{"formula": "CoPt2Ni8", "sg": "C2/m", "case": "-0.5% biaxial strain in the (010) plane", "xc": "PBEsol+DMFT", "linear specific heat coefficient γ [mJ/(mol K²)]": 208.1}
{"formula": "rhombohedral La8Sb3Te4S", "sg": "R-3m", "xc": "r2SCAN+rVV10", "energy above the convex hull [meV per atom]": 27, "atomisation energy per atom [eV atom⁻¹]": 5.26, "electronic density of states at the Fermi level N(EF) [per eV per atom]": 0.47, "band value of the electronic specific heat coefficient [mJ/(mol K²)]": 17.6, "density ρ [g/cm^3]": 6.33, "energy of formation including the spin-orbit interaction [eV atom⁻¹]": -1.805}
{"formula": "rhombohedral cesium magnesium hydride CsMgH3", "sg": "R-3m", "xc": "DFT-r2SCAN", "molar heat capacity at constant volume at 50 K [J/(mol K)]": 22.5, "molar heat capacity at constant volume at 100 K [J/(mol K)]": 36.0, "molar heat capacity at constant volume at 200 K [J/(mol K)]": 53.5, "molar heat capacity at constant volume at 298 K [J/(mol K)]": 71.0, "molar heat capacity at constant volume at 600 K [J/(mol K)]": 102.5, "molar heat capacity at constant volume at 1000 K [J/(mol K)]": 115.5}
{"formula": "BaCa2SbP", "sg": "P4mm", "xc": "r2SCAN+rVV10", "molar heat capacity at constant volume at 50 K [J/(mol K)]": 51.5, "molar heat capacity at constant volume at 100 K [J/(mol K)]": 86.5, "molar heat capacity at constant volume at 200 K [J/(mol K)]": 111.0, "molar heat capacity at constant volume at 298 K [J/(mol K)]": 118.0, "molar heat capacity at constant volume at 600 K [J/(mol K)]": 123.0, "molar heat capacity at constant volume at 1000 K [J/(mol K)]": 124.0}